DFT results

Calculations on CdSe(101̄0) [P6₃mc] with a Cs₂O(0001) [R3̄m] overlayer with r2SCAN+rVV10 yield a work of separation W_sep of 0.37 J/m^2, a shortest interatomic distance across the interface of 3.82 Å and an interface dipole potential of -2.64 eV.

Calculations on the Nd₂O₂Se(011̄1) [P3̄m1]/Cu₂CdSiS₄(010) [Pmn2₁] interface with r2SCAN+rVV10 with HSE06 band edges (remark: 4f levels left out) yield a VBO (film relative to the substrate) of 0.48 eV and a CBO (film relative to the substrate) of 1.10 eV.

Calculations on Ni3 Zn4 [R3̄m] with r²SCAN yield a 3d orbital population per Ni atom (occupied states) of 9.1, a nickel 3d band centre (filled states only, Fermi level at zero) of -1.70 eV, a 3d orbital population per Zn atom (occupied states) of 10 and a zinc 3d band centre (filled states only, Fermi level at zero) of -7.26 eV.

Calculations on C5H6NO7V3 [P21] with r2SCAN+rVV10 yield a 2p orbital population per N atom (occupied states) of 2.8, a barycentre of the filled part of the N 2p band referenced to the valence band edge E_v of -7.46 eV, a 1s orbital population per H atom (occupied states) of 0.6, a barycentre of the filled part of the H 1s band referenced to the valence band edge E_v of -7.38 eV, a 3d orbital population per V atom (occupied states) of 3.0 and a barycentre of the filled part of the V 3d band referenced to the valence band edge E_v of -4.37 eV.

Calculations on Bi2 S2 Te1 [R3m] with r²SCAN yield a mass per unit volume of 6.76 g/cc, an energy relative to competing phases of 19 meV per atom and a cohesive energy per atom of 2.91 eV per atom.

Calculations on Al4 Ba2 Ga3 Sn1 [P4̄m2] with r²SCAN yield a Fermi-level DOS projected onto Ba 5d orbitals (per eV per Ba atom) of 0.20, a Fermi-level DOS projected onto Ga 4s orbitals (per eV per Ga atom) of 0.034, a Fermi-level DOS projected onto Ga 4p orbitals (per eV per Ga atom) of 0.19, a Fermi-level DOS projected onto Al 3p orbitals (per eV per Al atom) of 0.16, a Fermi-level DOS projected onto Sn 5s orbitals (per eV per Sn atom) of 0.080 and a Fermi-level DOS projected onto Sn 5p orbitals (per eV per Sn atom) of 0.19.

Calculations on Ba3Ge2N2 [P21/m] with r2SCAN+SOC (remark: The undoped crystal's own electrons and holes change the coefficient by 10 μV/K or more up to 10²¹ per cm³ at 300 K, up to 10²¹ at 600 K and up to 10²¹ at 900 K, and the second set's often at heavier doping and lower temperature too. Those values, of which some even have their sign reversed, hang on the overlap, and on giving electrons and holes the same relaxation time. r2SCAN can close a real gap. HSE06 gives these bands no gap) yield a Seebeck coefficient α (undoped, direction of maximum σ, T = 300 K) of -7 μV K⁻¹, a Seebeck coefficient α (undoped, direction of maximum σ, T = 600 K) of -14 μV K⁻¹, a Seebeck coefficient α (undoped, direction of maximum σ, T = 900 K) of -22 μV K⁻¹, an intrinsic thermopower along the second most conductive direction at 300 K of -1 μV K⁻¹, an intrinsic thermopower along the second most conductive direction at 600 K of -5 μV K⁻¹ and an intrinsic thermopower along the second most conductive direction at 900 K of -11 μV K⁻¹.

With r²SCAN, we obtain for ScInS3 [I41/amd] an E_f of -1.5 eV per atom.

With r2SCAN+rVV10, we obtain for Ba4In2Se2S5 [P4/mbm] (at 600 K) a lattice thermal conductivity of 0.74 W/(m·K), a κ_lat without phonon-isotope scattering of 0.74 W/(m·K), a lattice thermal conductivity of a polycrystal with 100 nm grains of 0.64 W/(m·K), a phononic thermal diffusivity of 0.51 mm²/s, a constant-volume heat capacity of 1.44 MJ/(m³ K) and a specific-heat-weighted anharmonic phonon linewidth in percent of frequency of 5.2.

With r2SCAN shifted to the HSE06 gap, we obtain for O5 Pb2 Re1 [P2/c] a n(0) of 3.13, an electronic dielectric constant of 9.82, a static electronic birefringence of 0.631, a birefringence (λ = 589 nm) of 0.878 and an absorption threshold for vertical transitions at α = 1 μm⁻¹ of 1.27 eV.

With HSE, we obtain for O5 Sr1 Ti1 Zr1 [C2/c] a calculated minimum vertical gap between the valence and conduction bands of 5.39 eV and a calculated energy gap including spin-orbit interaction of 5.32 eV.

With r2SCAN+rVV10, we obtain for Cl1 Cu2 Hg1 I3 [Cm] a ΔE(VB1–VB2) of 0.01 eV.